Simulation summary

With r2SCAN+rVV10 with HSE06 band edges, we obtain for P2_1/c Bi2O3 (010) grown on C2/c GdNbO4 (010) (remark: 4f levels left out) a barrier height for holes going from Bi2O3 to GdNbO4 of 1.64 eV.

Calculations on Pd1 Pt6 Sc1 in P4/mmm with r2SCAN (remark: metallic, and in good metals electrons carry most of the heat) yield a ratio of bulk modulus to shear modulus of 2.77, a longitudinal sound velocity of 4.40 km/s, a shear wave velocity of 2.17 km/s, an average speed of sound of 2.44 km/s, a Debye temperature of 291 K and a κ_L,min of 0.78 W/mK.

With r2SCAN, we obtain for Cs2 O12 Sc1 Te3 in R-3m a mean net atomic charge of Cs from Bader analysis of 0.91 e, a mean net atomic charge of Sc from Bader analysis of 2.17 e, a mean net atomic charge of Te from Bader analysis of 3.50 e and a mean net atomic charge of O from Bader analysis of -1.21 e.

Calculations on Au1 Sn1 Sr2 in P4/mmm with r2SCAN yield a volume per atom of 31 Å^3/atom.

Calculations on Rh3 Si2 Y1 in Imma with r2SCAN yield a colour parameter L* of 78, an a* of -3, a b* coordinate in CIELAB colour space of 9 and a C* of 10.

With r2SCAN+rVV10, we obtain for C11H9F2N5OS in P-1 a ⟨V_Bader⟩(C) of 9.0 Å^3, a ⟨V_Bader⟩(H) of 5.0 Å^3, a ⟨V_Bader⟩(O) of 16.8 Å^3, a ⟨V_Bader⟩(N) of 13.6 Å^3, a ⟨V_Bader⟩(S) of 31.1 Å^3 and a ⟨V_Bader⟩(F) of 15.3 Å^3.

Calculations on a nearest-neighbor Cl_O–Sn_Zn pair in zinc oxide with HSE06 yield a spin magnetic moment in the +3 charge state of 0 μ_B and a spin magnetic moment in the +1 charge state of 0 μ_B.

With HSE06 with spin–orbit coupling, we obtain for electrons in the conduction band of thortveitite-type lutetium pyrosilicate a (PF/τ)_max (300 K) of 2.9 ×10¹⁰ W/(m K² s), a (PF/τ)_max (600 K) of 7.9 ×10¹⁰ W/(m K² s) and a (PF/τ)_max (900 K) of 14 ×10¹⁰ W/(m K² s).

With r2SCAN, we obtain for Pd3 Pt2 Rh1 in P4/mmm a mean net atomic charge of Rh from Bader analysis of 0.10 e, a mean net atomic charge of Pd from Bader analysis of 0.07 e and a mean net atomic charge of Pt from Bader analysis of -0.15 e.

With LDA, we obtain for a neutral Sn vacancy in NbNiSn in P63/mmc (36-atom cell) a density of states within about 0.4 eV of the Fermi energy of 0.900 states/eV per atom.

Calculations on IrSe2 in P42/mnm with PBEsol yield a density of states within about 0.2 eV of the Fermi energy of 1.101 states/eV per atom.

Calculations on Ge1 La1 Pd3 in Imma with r2SCAN yield a density of states within about 0.2 eV of the Fermi energy of 0.504 states/eV per atom, a Hill shear modulus of 28.29 GPa, a VRH Young's modulus of 77.58 GPa, a Poisson's ratio (Voigt–Reuss–Hill average) of 0.371, a polycrystalline longitudinal sound velocity of 3.964 km/s and a transverse wave speed c_T in a polycrystalline solid of 1.795 km/s.

With r2SCAN and r2SCAN+rVV10, we obtain for ordered CaSe0.75S0.25 in P4/mmm a static dielectric constant of 11.

With vdW-DF-cx, we obtain for Cl2 K1 in C2/m a volume per atom of 32 Å^3/atom.

Calculations on a (001)-oriented surface of Bi2 O1 S2 in P4/nmm (S termination above Bi) with r2SCAN+rVV10 yield a calculated band gap energy at the crystal face of 0.91 eV.

Calculations on Sb3SeS3 in P-1 with HSE06 with spin–orbit coupling yield an electrical conductivity per relaxation time σ/τ of the undoped material in its most conductive direction at 300 K of 400 ×10¹⁸ per Ω m s, an electrical conductivity per relaxation time σ/τ of the undoped material in its most conductive direction at 600 K of 400 ×10¹⁸ per Ω m s, an electrical conductivity per relaxation time σ/τ of the undoped material in its most conductive direction at 900 K of 400 ×10¹⁸ per Ω m s, an undoped σ/τ along the second-best conducting axis at 300 K of 25 ×10¹⁸ per Ω m s, an undoped σ/τ along the second-best conducting axis at 600 K of 25 ×10¹⁸ per Ω m s and an undoped σ/τ along the second-best conducting axis at 900 K of 25 ×10¹⁸ per Ω m s.

Calculations on Co2NbMoS6 in C2/m with r2SCAN+rVV10 yield a total magnetic moment per atom of 0.0 μB per atom.

With r2SCAN, we obtain for a (001)-oriented surface of Cs1 Cu5 Se3 in Pmma (Cs termination above 2 Se) a specific surface energy of 0.3 J/m^2.

With r2SCAN+rVV10, we obtain for beta-GaS in P63/mmc a m_e* in the ab plane of 0.48 m_0 and a c-axis electron effective mass of 0.69 m_0.

Calculations on Br5 Ca1 Cl1 Re1 in P1 with r2SCAN+rVV10 (remark: not the ground state) yield a largest on-site spin moment of 2.072 μ_B.

Calculations on the junction between SiGe (Ge fraction 0.1875) and Si, (110) orientation, at the in-plane lattice constant of Si0.8125Ge0.1875 with HSE06 with spin–orbit coupling yield a barrier height for electrons going from Si0.8125Ge0.1875 to Si of -0.098 eV, a barrier height for holes going from Si0.8125Ge0.1875 to Si of 0.114 eV, a calculated band gap of Si0.8125Ge0.1875 of 1.055 eV and a calculated band gap of Si of 1.071 eV.

Calculations on electrons in the conduction band of Ca1 O12 Pd3 Ti4 in Im-3 with HSE06 with spin–orbit coupling yield a thermopower at 600 K for a doping level of 1e+18 cm⁻³ of -783 μV/K, a thermopower at 600 K for a doping level of 1e+19 cm⁻³ of -585 μV/K, a thermopower at 600 K for a doping level of 1e+20 cm⁻³ of -388 μV/K and a thermopower at 600 K for a doping level of 1e+21 cm⁻³ of -201 μV/K.

Calculations on Ge1 Li2 S4 Sr1 in I-42m with r2SCAN yield an electronic contribution to the dielectric constant of 4.54, an ε_0 − ε_∞ of 4.59, an index of refraction (n) of 2.13, a Δn of 0.010, a reflectivity below the band gap of 0.130 and an electronic polarizability of 21.8 Å³ per formula unit.

Calculations on C16H17NO2S in P2_1 with r2SCAN+rVV10 yield an electron band mass of 5.80 m_0.